{"compound": "ceria (CeO2)", "space_group": "Fm-3m", "system": "Ce vacancy", "method": "r2SCAN with HSE06 band edges", "N_unpaired (q = +4)": 0.00, "N_unpaired (q = +3)": 1, "N_unpaired (q = +1)": 1, "N_unpaired (q = 0)": 2, "N_unpaired (q = -1)": 1, "N_unpaired (q = -2)": 0.00}